Computed values

r2SCAN+rVV10 with HSE06 band edges predicts that Cu at an interstitial site in α-tin(II) oxide (under the most favorable growth conditions for the defect) has a defect formation enthalpy with the Fermi energy at midgap of 1.85 eV.

r2SCAN+U predicts that LiMn₂O₁₀S₂ [#1] has a net magnetic moment μ of 0.00 μB per atom.

TASK predicts that YLiGe₂Se₄ [#8] has a theoretical min. direct gap minus Eg (TASK mGGA) of 0.00 eV.

r2SCAN shifted to the HSE06 gap gives Ag₃NaO₂ [#72] a refractive index along the a axis at 589 nm of 2.48, a refractive index at 589 nm for light polarized along b of 2.55 and a c-axis refractive index at 589 nm of 2.65.

HSE gives SnWMo2O8 [P-1] a theoretical smallest direct band-gap energy Eg,dir of 0.64 eV.

r²SCAN predicts that Ga₃RhBa₃ [#12] has a Ga 4p orbital occupancy per atom of 2.5 and a band center ε_4p − EF of occupied Ga states of -1.68 eV.

EAM (force field) gives the (1 0 0) face of Mo₃Ti₂ [#12] (t_film = 6.3 Å) a surface energy per unit area of 1.69 J m⁻².

r²SCAN predicts that Zn₃Au₂Gd [#191] has a net magnetic moment μ of 1.23 μB per atom.

r2SCAN+rVV10 gives MnGe₂Te₄ [#166] (at T = 300 K) (remark: metallic, and in good metals electrons carry most of the heat; the lattice part leaves out scattering by electrons, so may be too high) a lattice thermal conductivity κL of 3.2 W m-1 K-1, a lattice thermal conductivity without isotope scattering of 3.3 W m-1 K-1, a κL at 100 nm grain size of 2.5 W m-1 K-1, a phonon thermal diffusivity Dph of 2.1 mm²/s, a volumetric specific heat at constant volume of 1.48 MJ/(m³ K) and a heat-capacity-weighted mean anharmonic linewidth relative to frequency (%) of 1.3.

HSE gives HoNaFr₂Cl₆ [#225] (remark: 4f levels left out) a theoretical Eg of 6.68 eV.

r2SCAN+rVV10 predicts that BiSbS₃ [#62] has a principal EFG component Vzz at the Bi site of 14.8 ×10²¹ V/m², a η of the EFG at Bi of 0.56, a magnitude of the Bi quadrupole coupling constant of 151 MHz, a highest ν_NQR(Bi) of 24.5 MHz, a principal EFG component Vzz at the Sb site of -22.6 ×10²¹ V/m² and a η of the EFG at Sb of 0.03.

r²SCAN predicts that NaSr3TaO6 [R-3c] (at 300 K) has a lattice thermal conductivity κL of 4.2 W m-1 K-1, a lattice thermal conductivity without isotope scattering of 4.2 W m-1 K-1, a κL at 100 nm grain size of 3.0 W m-1 K-1, a phonon thermal diffusivity Dph of 1.8 mm²/s, a volumetric specific heat at constant volume of 2.38 MJ/(m³ K) and a heat-capacity-weighted mean anharmonic linewidth relative to frequency (%) of 2.4.

r2SCAN+rVV10 gives PuCuCs₂Br₆ [#12] an absolute local spin moment on Pu including SOC of 4.62 Bohr magnetons and a total spin mag. moment incl. SO coupling of 4.86 μB per formula unit.

HSE predicts that Cs2Bi2PuS6 [C2/m] has a theoretical smallest direct band-gap energy Eg,dir of 1.55 eV.

DFT-LDA gives NiRuHf₂ [#123] a density of states within about 0.2 eV of the Fermi energy of 0.677 states/eV per atom and an avg. Fermi velocity vF of 4.140 10⁵ m/s.

the study of a defect (r2SCAN+rVV10, against HSE06's band edges) predicts that Sb on Te's site in Ag2HgGeTe2S2 [C2] has a ΔHf of the defect at EF = E_VBM + Eg/2 in its most favorable growth limit of 0.60 eV.

r2SCAN+U gives Cs2UCl6 [P-3m1] a local magnetic moment on U of 1.88 Bohr magnetons.

r²SCAN gives Ag2Ga4Al3 [C2/m] an optical reflectivity R at 450 nm of 76 %, an optical reflectivity R at 550 nm of 76 %, an optical reflectivity R at 633 nm of 77 % and an optical reflectivity R at 650 nm of 77 %.

r2SCAN+rVV10 predicts that C13H15ClN4O3 [P1] has a dNN(H–O) of 0.98 Å, a dNN(C–H) of 1.08 Å, a dNN(C–N) of 1.32 Å, a dNN(C–O) of 1.42 Å and a dNN(C–Cl) of 1.72 Å.

EAM (force field) predicts that Fe₆WMo [#38] (periodic 1/1 multilayer) has a cell volume per atom of 12.5 Å^3/atom.

r2SCAN+rVV10 gives K₂Sb₄S₇ [#15] a dNN(Sb–S) of 2.43 Å and a dNN(K–S) of 3.17 Å.

r²SCAN predicts that PbPuB₂O₆ [#148] has an E above hull of 64 meV/atom, an E_coh per atom of 6.15 eV/atom, a calculated density of 7.02 g/cm3 and a spin-orbit-corrected formation energy per atom of -2.578 eV/atom.

r2SCAN+rVV10 predicts that Tl₄SeS₂ [#63] has a Tl-6s N(EF) per eV per Tl atom of 0.012, a Tl-6p N(EF) per eV per Tl atom of 0.006, a Se-4p N(EF) per eV per Se atom of 0.039 and a S-3p N(EF) per eV per S atom of 0.022.

r2SCAN+rVV10 gives Rb5Au2OCl [Immm] an E(VB) − E(VB−1) of 0.59 eV.

r2SCAN shifted to the HSE06 gap predicts that HP-bismuth sesquioxide [#159] has a theoretical absorption onset energy minus bandgap of 0.16 eV, a direct optical absorption onset E_onset at 10 μm⁻¹ of 3.66 eV, a direct contribution to the absorption coefficient at 589 nm of 0.00 per μm and an ideal solar cell efficiency η (thickness L = 0.5 μm, direct absorption) of 7.2 %.

HSE06+SOC gives conduction electrons in BiLaSr₂O₆ [#148] an absolute Seebeck coefficient S(T = 900 K) at doping level N = 1e+18 cm⁻³ of -688 μV/K, an absolute Seebeck coefficient S(T = 900 K) at doping level N = 1e+19 cm⁻³ of -490 μV/K, an absolute Seebeck coefficient S(T = 900 K) at doping level N = 1e+20 cm⁻³ of -295 μV/K and an absolute Seebeck coefficient S(T = 900 K) at doping level N = 1e+21 cm⁻³ of -124 μV/K.

r2SCAN+rVV10 gives Ga₂Ca₂Se₂S₃ [#164] an average second-order on-site IFC of Ca atoms of 109 N/m, an average second-order on-site IFC of Ga atoms of 157 N/m, an average second-order on-site IFC of Se atoms of 113 N/m and an average second-order on-site IFC of S atoms of 124 N/m.

r²SCAN predicts that Ti5RhPt2 [P-4m2] has a bulk modulus B of 189 GPa.

r2SCAN+SOC predicts that conduction electrons in HgAg₂SiSe₃S [#8] (remark: The undoped crystal's own electrons and holes change the coefficient by 10 μV/K or more up to 10¹⁸ per cm³ at 900 K, and the second set's often at heavier doping and lower temperature too. Those values hang on the gap, and on giving electrons and holes the same relaxation time. r2SCAN usually makes a gap too narrow. HSE06 gives these bands a gap of 1.21 eV) has an absolute Seebeck coefficient S(T = 600 K) at doping level N = 1e+18 cm⁻³ of -378 μV/K, an absolute Seebeck coefficient S(T = 600 K) at doping level N = 1e+19 cm⁻³ of -194 μV/K and an absolute Seebeck coefficient S(T = 600 K) at doping level N = 1e+20 cm⁻³ of -87 μV/K.

GGA-PBEsol predicts that MoHfTiSi₆ [#3] has a bulk modulus B of 170 GPa.

HSE predicts that Rb₄SeS [#166] has a theoretical Eg of 2.80 eV.

HSE predicts that PdTiAs [#62] has a largest sphere-integrated Ti moment magnitude of 0.83 Bohr magnetons.